Compound	Space group	Case	Functional	Remark	Result	observed
YPt2Ag	#139	-	GGA-PBEsol	-	bulk modulus B_0 154 GPa	-
SrMgB2O5	P21/c	interstitial O	r2SCAN with HSE06 band edges	further charges may be stable	zero-phonon line for electron capture in charge state -1 3.93 eV; reorganisation energy λ for electron capture by a centre of charge -1 2.12 eV; ⟨ħω⟩ (e⁻ capture, initial q = -1) 75 meV; lower limit on the Huang–Rhys factor for electron capture by a center of charge -1 28.2; classical barrier for nonradiative electron capture in the -1 charge state 0.39 eV; PL band maximum ħω_max for radiative capture of a CBM electron in charge state -1 1.81 eV	-
Sc3RhB2	Pmmm	-	r²SCAN	the magnetic order is undecided	largest site-resolved magnetic moment 0.73 Bohr magnetons; magnetisation μ_0M 0.00 T; magnitude of the spin polarisation of the Fermi-level density of states 0.00 %; min(E_non-FM) − E_FM -1 meV per magnetic atom	-
Ca3Y3ScSe8	R-3m	-	r2SCAN+rVV10	-	elastic stiffness C11 114 GPa; elastic stiffness C12 30.7 GPa; elastic stiffness C13 40.6 GPa; elastic stiffness C33 93.2 GPa; elastic stiffness C44 49.2 GPa; elastic stiffness C14 -16.8 GPa	-
EuIrIn4	#51	-	r²SCAN	-	Ir–In nearest-neighbor distance 2.61 Å; Eu–Ir nearest-neighbor distance 3.11 Å	-
ordered Hf0.5Ti0.5Te2	#10	-	r2SCAN+rVV10	-	elastic stiffness C44 14.9 GPa; elastic stiffness C55 14.7 GPa; elastic stiffness C66 31.5 GPa; elastic stiffness C15 5.2 GPa; elastic stiffness C25 -5.0 GPa; elastic stiffness C35 0.1 GPa	-
Ba2SrSeO6	Fm-3m	at 300 K	r²SCAN	-	upper cut-off frequency enclosing 50% of the integrated spectral thermal conductivity κ(ω) for 100 nm grains 99 cm-1; upper cut-off frequency enclosing 90% of the integrated spectral thermal conductivity κ(ω) for 100 nm grains 305 cm-1	-
Pb(SeH)I	P63mc	-	r2SCAN+rVV10	-	calculated bandgap 1.98 eV	-
NiMnIn2O6	#14	for T = 300 K	r2SCAN+U	-	median mean free path of heat carriers 33 nm; v_median of heat-carrying phonons 3.2 km s⁻¹; median phonon lifetime (heat-carrying modes) 7.7 ps	-
Zr6WGa2	#189	-	r²SCAN	-	optical absorption per unit volume of a small spherical particle in water between 400 and 700 nm 15 μm²/μm³; optical absorption per unit volume of a small spherical particle in water between 700 and 1350 nm 4.8 μm²/μm³	-
15R-SiC	R3m	-	r²SCAN	-	Kurtz–Perry effective second-harmonic generation coefficient d_KP 6.04 pm/V; largest nonlinear optical coefficient d with fundamental and second harmonic polarised in the same direction 9.82 pm/V; Miller's rule coefficient Δ 0.034 pm/V	-
Hf10MnSb5(110) surface	#97	-	r²SCAN	-	surface energy per unit area 1.50 J/m²	-
RaHg2F8	I422	-	r2SCAN shifted to the HSE06 gap	-	ordinary refractive index at 589 nm 1.71; refractive index at 589 nm for light polarized along c 1.88	-
kesterite Ag2ZnSnTe4	-	point defect V_Zn	r2SCAN+rVV10 with HSE06 band edges	-	acceptor ionization energy (0/−) 0.04 eV; acceptor level (0/−) below E_c 0.84 eV; double acceptor level (−/2−) above E_v 0.17 eV; double acceptor level (−/2−) below E_c 0.71 eV	-
Fe2PtB2	P4/mbm	-	GGA-PBEsol	doubtful	magnetocrystalline anisotropy energy (positive for an easy axis) -0.106 meV/atom; MCA energy density (+ easy axis, − easy plane) -1.774 MJ/m³	-
GaPSe3S	#1	-	r²SCAN	-	Kurtz–Perry effective second-harmonic generation coefficient d_KP 38.0 pm/V; largest nonlinear optical coefficient d with fundamental and second harmonic polarised in the same direction 64.0 pm/V; Miller's rule coefficient Δ 0.248 pm/V	-
BeCdGe2P4	#82	-	AMSET without the carriers' screening of phonons (r2SCAN's bands fitted to HSE06's, with spin-orbit coupling)	-	relative contribution of polar optical phonons to hole scattering in the pure crystal at 300 K 87 %; p-type power factor anisotropy at 300 K (AMSET, best-axis peak over worst-axis value at the same doping) 1.2; peak thermoelectric power factor (PF) for holes along the most favorable axis calculated with AMSET at 300 K 23.3 μW/(cm K²); electrical conductivity σ computed with AMSET for 10¹⁹ cm⁻³ hole doping at 300 K 227 S/cm; AMSET-calculated mobility at 300 K for a hole concentration of 10¹⁹ cm⁻³ 142 cm²/Vs	-
La6CuSb2	#189	-	r2SCAN+rVV10	-	number of 5s electrons per antimony atom in filled states 1.5; Sb 5s-band center vs. E_F (occupied states) -9.31 eV; number of 5p electrons per antimony atom in filled states 3.6; Sb 5p-band center vs. E_F (occupied states) -2.64 eV	-
Rb2LiNp2S6	#12	-	HSE	-	calculated bandgap 0.99 eV	-
amorphous Pb19Al15La15Te51 oxide	-	-	r2SCAN+rVV10	a learned potential made the glass; this method failed its lab check; its conductivities tend to be low	Allen-Feldman thermal conductivity at 100 K 0.272 W m-1 K-1; Allen-Feldman thermal conductivity at 150 K 0.342 W m-1 K-1; Allen-Feldman thermal conductivity at 200 K 0.391 W m-1 K-1; Allen-Feldman thermal conductivity at 250 K 0.425 W m-1 K-1; Allen-Feldman thermal conductivity at 400 K 0.479 W m-1 K-1; Allen-Feldman thermal conductivity at 500 K 0.497 W m-1 K-1	-
Ba2Ca(PO4)2	#12	holes	r2SCAN + spin-orbit coupling	The holes are so heavy that they may hop rather than move in bands, which the calculation assumes	peak thermoelectric power factor per relaxation time at 300 K 10 ×10¹⁰ W/(m K² s); peak thermoelectric power factor per relaxation time at 600 K 13 ×10¹⁰ W/(m K² s); peak thermoelectric power factor per relaxation time at 900 K 14 ×10¹⁰ W/(m K² s)	-
Be7SiN6	#25	-	r²SCAN	-	E_f -1.18 eV per atom	-
CaGaIn5	P4/mmm	-	rSCAN	-	calculated bandgap 0.00 eV	-
ScPd2In7	I4/mmm	neutral In vacancy (4-fold site), 30-atom cell, from the pure elements	GGA-PBEsol	-	formation energy E_f 1.28 eV	-
ZrRh2Cu	#123	-	rev-vdW-DF2	-	calculated bandgap 0.00 eV	-
Sc2SnS	#160	-	r²SCAN	-	EFG V_zz (Sn) -30.0 ×10²¹ V/m²; η_Q(Sn) 0.00; EFG V_zz (S) 0.39 ×10²¹ V/m²; η_Q(S) 0.00; magnitude of e²qQ/h at the S site 0.659 MHz; highest ν_NQR(S) 0.330 MHz	-
ordered Mg0.5Hg0.5SnAs2	#82	holes	r2SCAN + spin-orbit coupling	The undoped crystal's own electrons and holes change the coefficient by 10 μV/K or more up to 10¹⁸ per cm³ at 300 K, up to 10¹⁹ at 600 K and up to 10²⁰ at 900 K, and the second set's often at heavier doping and lower temperature too. Those values, of which some even have their sign reversed, hang on the gap, and on giving electrons and holes the same relaxation time. r2SCAN usually makes a gap too narrow. HSE06 gives these bands a gap of 0.41 eV	peak thermoelectric power factor per relaxation time at 300 K 8.7 ×10¹⁰ W/(m K² s); peak thermoelectric power factor per relaxation time at 600 K 30 ×10¹⁰ W/(m K² s); peak thermoelectric power factor per relaxation time at 900 K 54 ×10¹⁰ W/(m K² s)	-
Ru2CrGe	Fm-3m	-	HSE	-	calculated smallest direct gap 0.35 eV	-
V4Ni2C	#227	-	r²SCAN	-	magnetic moment 0.00 μ_B/atom	-
Ag4FeF8	#12	-	r2SCAN+U	-	calculated VBM-to-CBM gap of the insulating spin channel 1.89 eV	-
Sc2ZrCu4Si4	Immm	-	r²SCAN	-	E_f -0.65 eV per atom	-
MgTe	#136	pressurized to 0.5 GPa	r²SCAN	-	static dielectric constant 7.0	MgTe (β, wurtzite, P63mc) at ambient pressure: static permittivity 6.1